According to r2SCAN meta-GGA, the (010) Sr3MnN4 surface (P1, #1) (outermost layer Sr, subsurface N and Sr) has a work function φ of 2.38 eV.
At the r2SCAN+rVV10 with HSE06 band edges level, a tin vacancy in Cs2CdSn3Se8 (P2_12_12_1, #19) (at (0.24, 0.44, 0.32), Wyckoff 4a) (remark: further charges may be stable) shows a trap level Et − Ev (+/2+) of 0.95 eV, a trap depth Ec − Et (+/2+) of 1.07 eV, a trap level Et − Ev (0/+) of 0.95 eV, a trap depth Ec − Et (0/+) of 1.06 eV, a trap level Et − Ev (2-/-) of 1.70 eV and a trap depth Ec − Et (2-/-) of 0.31 eV.
At the r2SCAN meta-GGA level, the Mössbauer signal from 119Sn nuclei in AgGa2Sn (C2/c, #15) shows a Sn Mössbauer isomer shift with respect to CaSnO3 or SnO2 of 2.67 mm/s, a QS(Sn) of -0.71 mm/s, a Vzz(Sn) of 8.48 ×10²¹ V/m² and an EFG asymmetry parameter η at the Sn site of 0.18.
At the r2SCAN meta-GGA level, AgZnMn4Se8 (F-43m, #216) shows a highest phonon frequency ω_max of 258 1/cm, a mean phonon frequency of 143 1/cm, a Debye temperature from the mean phonon frequency of 274 K, a largest phonon DOS gap of 15 1/cm, a ZPVE of 26.5 meV per atom and a constant-volume specific heat capacity at 298 K of 0.325 J/(g K).
According to r2SCAN+rVV10, La4GePS2 (P2/m) has an interband ε2 at 0.5 eV of 2.6, an interband ε2 at 0.75 eV of 2.1, an interband ε2 at 1 eV of 4.1, an interband ε2 at 1.25 eV of 7.3, an interband ε2 at 1.5 eV of 7.4 and an interband ε2 at 2 eV of 5.6.
According to r2SCAN+rVV10 with HSE06 band edges, a PtSn2 (110) contact on AlSb (110) (remark: this method failed a lab check: a barrier's change between two metals on one substrate) has an electron Schottky barrier of 1.04 eV and a hole Schottky barrier of 0.51 eV.
At the r2SCAN meta-GGA level, SrAuAl (P2_13, #198) shows a cell volume per atom of 26.5 Å³/atom.
According to r2SCAN+rVV10, La6As5Se (C2/m) has a stiffness coefficient c44 of 59.7 GPa, a stiffness coefficient c55 of 59.5 GPa, a stiffness coefficient c66 of 45.2 GPa, a stiffness coefficient c15 of -20.2 GPa, a stiffness coefficient c25 of 20.3 GPa and a stiffness coefficient c35 of 0.1 GPa.
According to HSE06 hybrid DFT, gold incorporated on the silicon site in amorphous SiO2 (remark: this method missed its lab check; a learned potential made the glass; HSE06 spreads holes too much in silica; often inside a band) has a 1σ site-to-site variation in the vertical trap level above EV, charge state change -1 to -2 of 0.66 eV.
According to r2SCAN meta-GGA, La2MgSn (Fm-3m, #225) has an enthalpy of formation of -0.51 eV per atom.
According to r2SCAN meta-GGA, Co4Fe3Ni (P-4m2, #115) has a magnetic moment per atom of 1.99 Bohr magnetons per atom.
At the r2SCAN meta-GGA level, ordered Mg1.5Zn0.5Ag (P4/mmm, #123) shows a stiffness coefficient c11 of 80.9 GPa, a stiffness coefficient c12 of 58.5 GPa, a stiffness coefficient c13 of 59.2 GPa, a stiffness coefficient c33 of 80.8 GPa, a stiffness coefficient c44 of 57.5 GPa and a stiffness coefficient c66 of 52.9 GPa.
According to r2SCAN meta-GGA, Ag2CuAsS4 (Pc, #7) has a κL along a at 300 K (BTE, r2SCAN) of 0.46 W/mK, a component of the lattice thermal conductivity tensor along b at 300 K (DFT-r2SCAN, BTE) of 0.38 W/mK, a lattice thermal conductivity along the c axis at 300 K (BTE, r2SCAN) of 0.48 W/mK, a phonon MFP at 50% of cumulative κL at 300 K from the Boltzmann transport equation with r2SCAN of 11.8 nm, an isotopically pure average lattice thermal conductivity at 300 K (r2SCAN, BTE) of 0.44 W/mK and a four-phonon (4ph) share of scattering among the phonons responsible for heat transport at 300 K from the Peierls–Boltzmann equation in r2SCAN of 28.0 %.
According to r2SCAN meta-GGA, Ta4Mo3 (R-3m, #166) has a cell volume per atom of 16.8 Å³/atom.
At the r2SCAN meta-GGA level, KRbAuBr3Cl (Pm, #6) shows a length of lattice vector a of 7.377 Å, a b-axis lattice constant of 4.325 Å, a length of lattice vector c of 7.629 Å, a theoretical density of 4.074 g/cm^3, an average nearest-neighbour interatomic distance of 2.750 Å and an interaxial angle β in the conventional cell of 92.35 degrees.
At the HSE06 hybrid DFT level, tin incorporated on the indium sublattice next to silicon incorporated on the gallium sublattice in CuAu-type In0.5Ga0.5As (chemically ordered alloy) shows an association energy for Fermi level at the valence band maximum (positive means attraction) of -0.27 eV, an association energy for Fermi level in the middle of the gap (positive means attraction) of -0.27 eV, an association energy for Fermi level at the conduction band minimum (positive means attraction) of -0.27 eV and an association energy for neutral defects (positive means attraction) of -0.27 eV.